## AgCu2O4 in P-1, P-1 order with 50% unlike pairs
GGA-PBEsol results
theoretical density: 5.813 g/cc
average distance from each atom to its closest neighbor: 1.867 Å
unit-cell parameter a: 5.699 Å
cell parameter along the b axis: 6.043 Å
lattice parameter c: 6.118 Å

## PtSeS in C2/m, at 600 kelvin
r2SCAN+rVV10 results
κ_L ∥ a (within one 100 nm grain): 0.99 W m⁻¹ K⁻¹
κ_L ∥ b (within one 100 nm grain): 21 W m⁻¹ K⁻¹
lattice thermal conductivity along the c axis within a single 100 nm grain: 17 W m⁻¹ K⁻¹

## HfFe2Al5 in I4/mmm
r2SCAN meta-GGA results
ε_2 at 3 eV excluding the intraband (Drude) term: 17
ε_2 at 5 eV excluding the intraband (Drude) term: 11

## wurtzite MgTe (21-30) in P63mc, outermost layer MgTe, subsurface MgTe, from the bulk band edges
HSE06 hybrid DFT results
surface ionisation energy: 6.37 eV

## Li7Sn2 in Cmmm
r2SCAN with spin–orbit coupling results
remark: The undoped crystal's own electrons and holes change the coefficient by 10 μV/K or more up to 10²⁰ per cm³ at 300 K, up to 10²¹ at 600 K and up to 10²¹ at 900 K, and the second set's often at heavier doping and lower temperature too. Those values, of which some even have their sign reversed, hang on the overlap, and on giving electrons and holes the same relaxation time. r2SCAN can close a real gap. HSE06 gives these bands no gap
undoped thermopower S at 300 K with relaxation time inversely proportional to the DOS: -3 μV K⁻¹
undoped thermopower S at 600 K with relaxation time inversely proportional to the DOS: -12 μV K⁻¹
undoped thermopower S at 900 K with relaxation time inversely proportional to the DOS: -16 μV K⁻¹

## V2SiO4 in Pmma
Boltzmann equation in r2SCAN+U results
remark: without scattering by spins
κ_L,max/κ_L,min at 300 K from the r²SCAN+U phonon BTE: 1.11
lattice thermal conductivity along the least conductive direction at 300 K (BTE, r2SCAN+U): 23.76 W m⁻¹ K⁻¹
average κ_lat (r2SCAN+U, 300 K): 24.7 W m⁻¹ K⁻¹

## PtRuO4 in Cmmm
r2SCAN meta-GGA results
modulus of rigidity (G): 97.0 GPa
modulus of elasticity in tension: 259 GPa
Poisson ratio: 0.34
theoretical density: 9.30 g/cc
bulk modulus: 259 GPa
universal anisotropic index: 4.5

## CrB2O6 in Ibam
HSE06 hybrid DFT results
calculated band gap E_g: 2.74 eV

## CsKZnSn in P21/m, substitutional germanium impurity at the tin site (Ge_Sn), on 1 of 8 sublattice sites
HISS+SOC results
calculated maximum bandgap in the neighbourhood of the Fermi energy: 0.562 eV
calculated energy gap between occupied and unoccupied states: 0.562 eV

## Pd2PtIn3 in P-3m1
PET-OMAD-S (machine-learned potential) results
speed of sound (shear waves, polycrystal): 1.619 km/s
elastic-constant Debye temperature T_D: 210.9 K

## CsGdMnSe3 in Cmcm, at 300 kelvin
r2SCAN+rVV10 results
median mean free path of heat-carrying phonons: 13 nm
median group velocity of heat-carrying phonons: 1.4 km/s
thermal-conductivity-weighted median phonon lifetime: 9.3 ps

## Tl3ErV2O8 in P-3m1
r2SCAN meta-GGA results
largest on-site spin moment: 2.927 Bohr magnetons